DFT results

- In₄Sb₃Se [I4̄2m]: PBEsol unit cell volume 550.7 Å³, number of formula units Z 2
- Hg₃Zn₃S₅Te [P3m1]: PBE unit cell volume (Z = 1) 300.0 Å³
- KYIn₂Cl₆ [R3]: r2SCAN unit cell volume (hexagonal axes, Z = 3) 976.8 Å³
- Hg₄SeS₃ [Pmn2₁]: r²SCAN+rVV10 unit cell volume 422.9 Å³, number of formula units Z 2, volume per atom 26.43 Å³
- W₆B₄C [Pbam]: r2SCAN unit cell volume 240.9 Å³, number of formula units Z 2
- SiGe₅P₆ [Cm]: rVV10 unit cell volume 536.9 Å³, number of formula units Z 2
- alpha-Bi₂SeO₅: r²SCAN+D3(BJ) unit cell volume 1013 Å³, number of formula units Z 8
- Sr₂GaMnO₅F [Pmmm]: PBEsol (remark: not the ground state) unit cell volume 113.2 Å³, number of atoms in the cell 10
- AuGe₂O₃(BO₃) [P31m]: r2SCAN unit cell volume 121.2 Å³, number of formula units Z 1
- Ba₅Bi₂OS [P4/mmm]: HSE06 unit cell volume (9 atoms) 335.6 Å³, volume per atom 37.29 Å³
- YPt₂InAs [P4/nmm]: PBEsol unit cell volume 202.6 Å³, number of atoms in the cell 10, volume per atom 20.26 Å³
- half-Heusler titanium cobalt antimonide: r²SCAN+D4 unit cell volume 199.0 Å³, number of atoms in the cell 12